Simulation summary

r2SCAN+rVV10 predicts that MoSSe [P21/m] has a unit cell volume (6 atoms) of 118.3 Å³ and a volume per atom of 19.71 Å³.

DFT-r2SCAN predicts that LuPd3Se4 [Pm-3n] has a unit cell volume (16 atoms) of 337.6 Å³.

AM05 predicts that SrCaPd4P4 [Cmmm] has a unit cell volume (20 atoms) of 336.1 Å³.

DFT-PBE gives TaSbS5 [I4mm] a unit cell volume of 484.6 Å³ and a number of formula units Z of 2.

DFT-PBE gives IrCu4Al7 [Pmmm] a unit cell volume of 194.5 Å³ and a number of atoms in the cell of 12.

GFN1-xTB (tight binding) predicts that Ag8Ge [I4/mmm] has a unit cell volume of 335.2 Å³ and a number of formula units Z of 2.

PET-MAD-S 1.6 (machine-learned potential) predicts that Ba3WS6 [Fm-3m] has a unit cell volume of 1158 Å³, a number of atoms in the cell of 40 and a volume per atom of 28.94 Å³.

DFT (LDA) predicts that Ti2PdFeZn2In2 [P-4m2] has a unit cell volume (8 atoms) of 118.1 Å³.

DFT-PBEsol gives VZrC2 [P-6m2] a unit cell volume (4 atoms) of 50.90 Å³.

DFT-r2SCAN predicts that NaInGeSe4 [I-4] has a unit cell volume of 400.4 Å³ and a number of atoms in the cell of 14.

DFT-PBEsol predicts that Ba16NiZn2Si29 [Pmm2] has a unit cell volume (48 atoms) of 1166 Å³ and a volume per atom of 24.29 Å³.

r2SCAN+D4 predicts that LaIr2 [Fd-3m] has a unit cell volume of 452.6 Å³, a number of atoms in the cell of 24 and a volume per atom of 18.86 Å³.

DFT-PBEsol predicts that GaAl5Sb5As [Cm] has a unit cell volume of 670.0 Å³ and a number of atoms in the cell of 24.

DFT-r2SCAN gives ScAl(BO3)2 [R-3] a unit cell volume (hexagonal axes) of 267.3 Å³ and a number of atoms in the cell of 30.

DFT-r2SCAN predicts that Fe6CoRhPt [P-3m1] has a unit cell volume of 227.7 Å³, a number of formula units Z of 2 and a volume per atom of 12.65 Å³.

DFT-PBE gives CuBe2BS4 [I-4] a unit cell volume of 231.2 Å³ and a number of formula units Z of 2.

DFT-r2SCAN predicts that ScGa2 [Cmmm] has a unit cell volume of 211.9 Å³ and a number of atoms in the cell of 12.

MEAM (force field) predicts that Fe6Co5Ni [Pmmm] has a unit cell volume of 139.6 Å³, a number of formula units Z of 1 and a volume per atom of 11.63 Å³.

DFT-HSE06 gives CsKCdSiTe4 [C2/c] a unit cell volume of 2561 Å³ and a number of atoms in the cell of 64.

r2SCAN+SOC predicts that Al2C [P63/mmc] has a unit cell volume of 78.74 Å³ and a number of formula units Z of 2.

DFT (LDA) gives 1T-HfSe2 a unit cell volume (Z = 1) of 69.81 Å³.

DFT-r2SCAN predicts that Ga6P2AsSb3 [P3m1] has a unit cell volume of 298.3 Å³ and a number of atoms in the cell of 12.

SevenNet-l3i5 (machine-learned potential) gives In3Ga2Sb5 [I-4m2] a unit cell volume of 676.6 Å³, a number of atoms in the cell of 20 and a volume per atom of 33.83 Å³.

DFT-r2SCAN gives Rb2TeBr4I2 [C2/m] a unit cell volume of 706.5 Å³ and a number of formula units Z of 2.